We ran DFT (PBEsol) on orthorhombic MnCoGe and found that its minority-spin electron-phonon coupling constant λ is 0.59 and its minority-spin transport electron-phonon coupling constant is 0.60.

When Rh2GeAs (space group Pmc21) is calculated with DFT (r2SCAN), the electron–phonon mass-enhancement parameter λ is 0.24, the Σλ_ν/λ for the three lowest phonon branches (ν = 1–3) is 40 %, the superconducting transition temperature is 0.00 K, the superconducting critical temperature T_c (anisotropic calculation) is 0.00 K, the renormalized Sommerfeld coefficient γ_0(1 + λ_ep) is 1.9 mJ/(K² mol of formula units) and the Fermi-level density of states g(E_F) summed over spin is 0.16 per eV per atom.